DFT results

Ba-Pd-Cu-Ga compound BaPdCuGa2 in #129, (110) facet, film 10.9 angstroms in thickness
functional: r²SCAN
WF: 3.2 eV

LaAu5Ga3 in Cmcm
functional: r²SCAN
g(E_F): 0.32 per eV per atom

Mg-V-Be compound MgVBe2 in #156
functional: r²SCAN
mean atomic volume: 13 Å^3/atom

Ti-Cu compound Ti3Cu in #223
functional: BEEF-vdW
polycrystalline longitudinal elastic wave velocity v_l: 5.825 km/s
polycrystalline transverse sound velocity: 3.040 km/s
Debye temperature from elastic constants: 404.6 K

TbMn6Ge6 in P6/mmm
functional: r²SCAN
remark: metallic, and in good metals electrons carry most of the heat
κ_e at 300 K (Wiedemann–Franz, PBEsol): 10 W/(m·K)
Pugh's ratio B/G: 1.38
v_l: 5.68 km/s
shear wave velocity: 3.45 km/s
mean sound velocity v_m: 3.81 km/s
θ_Debye: 465 K
κ_L,min: 1.2 W/(m·K)

C2H4N4O in #14
functional: r2SCAN+rVV10
m_e*: 7.20 m_e

ordered TaSi1.5Ge2.5 in #160
functional: PET-OMat-S (machine-learned potential)
min. optical phonon freq. at Γ (imag. as negative): -26.82 cm⁻¹

platinum silicide Pt3Si in #12, ε_biax = +1.5% in the (001) plane
functional: GGA-PBEsol
mean atomic volume: 15 Å^3/atom

P2Se3 in #164
functional: MACE-MPA-0+D3(BJ) (machine-learned potential)
min. optical phonon freq. at Γ (imag. as negative): 70.32 cm⁻¹

MnFe2PtCo2 in P4mm
functional: r²SCAN
remark: doubtful: it relaxed to a cell whose proportions differ from the given one's by over 8%
ΔH_f: -0.3 eV atom⁻¹

MoP5O15 in #11
functional: r2SCAN+U+rVV10
conduction-band density-of-states effective mass: 21 m_e
conduction band effective density of states N_c at 300 K: 2.4e+21 cm⁻³
E(next same-spin CB) − E(lowest CB): 0.00 eV
energy of the opposite-spin conduction band minimum above the CBM: 1.51 eV
hole effective mass: 12 m_e
in-plane effective mass of holes: 21 m_e

Ti-Ni-Ga compound Ti3NiGa2 in #123
functional: r²SCAN
⟨ε_2^inter⟩ (800–2500 nm): 33

strontium calcium platinum oxide Sr3CaPtO6 in #167
functional: r²SCAN
Fröhlich electron-phonon coupling parameter for holes: 3.58
binding energy of the hole polaron: 187 meV
polaron mass for holes: 3.9 m_e
mean LO phonon frequency ω_LO: 50 meV

Mn4AuGaN2 in P-6m2
functional: r²SCAN
mean atomic volume: 13 Å^3/atom

YGa2Sn in P4/mmm
functional: r²SCAN
EFG tensor eigenvalue V_zz for Y: -2.16 ×10²¹ V/m²
asymmetry parameter of the electric field gradient at Y: 0.00
EFG tensor eigenvalue V_zz for Ga: 6.55 ×10²¹ V/m²
asymmetry parameter of the electric field gradient at Ga: 0.25
magnitude of C_Q(Ga): 27.1 MHz
highest NQR transition frequency for Ga: 13.7 MHz

Co7O2(AsO6)(AsO4) in #74
functional: r2SCAN+U
energy above the convex hull: 0.0 meV/atom
calculated density: 5.57 g cm⁻³

CuInGa in F-43m
functional: r²SCAN
absorptive part of the interband relative permittivity at 3 eV: 7.0
absorptive part of the interband relative permittivity at 5 eV: 5.0

O3-NaRhO2 in R-3m, interstitial Na, in the growth that favours it most
functional: r2SCAN with HSE06 band edges
remark: further charges may be stable
formation energy (charge +1, Fermi level at VBM): 1.92 eV
formation energy (charge 0, Fermi level at VBM): 4.19 eV

Ta8Rh in I4/mmm
functional: r²SCAN
Drude plasma frequency: 5.1 eV
rms Fermi velocity √⟨v_F²⟩: 0.48 ×10⁶ m/s
electronic density of states N(E_F) for both spin directions: 0.77 per eV per atom
electron–phonon coupling constant λ: 0.53
transport e-ph coupling strength (λ_tr): 0.52
median phonon energy weighted by α_tr²F(ω)/ω: 15 meV

tetragonal spinel ZnMn2O4
functional: r2SCAN+U
magnitude of C_Q(Mn): 13.7 MHz
highest NQR transition frequency for Mn: 4.02 MHz
EFG tensor eigenvalue V_zz for O: -3.62 ×10²¹ V/m²
asymmetry parameter of the electric field gradient at O: 0.57
magnitude of C_Q(O): 2.24 MHz
highest NQR transition frequency for O: 0.637 MHz

Ba-Sr-Pt compound BaSr4Pt in #15
functional: r²SCAN
elastic stiffness C11: 19.3 GPa
elastic stiffness C12: 3.6 GPa
elastic stiffness C13: 12.0 GPa
elastic stiffness C22: 24.7 GPa
elastic stiffness C23: 10.5 GPa
elastic stiffness C33: 24.7 GPa

Ni0.375Mg0.625O in #225, substitutionally disordered alloy
functional: r2SCAN+U
site-averaged size of the atomic-sphere spin moment on nickel: 1.68 Bohr magnetons

rubidium silver magnesium fluoride RbAgMg2F6 in #123
functional: r²SCAN
Mg–F nearest-neighbor distance: 1.94 angstrom
Ag–F nearest-neighbor distance: 2.76 angstrom
Rb–F nearest-neighbor distance: 2.82 angstrom

Sc-Co-Ga compound Sc3Co2Ga in #123, magnetic moments reversed on every other (110) plane
functional: BEEF-vdW
mean atomic volume: 16 Å^3/atom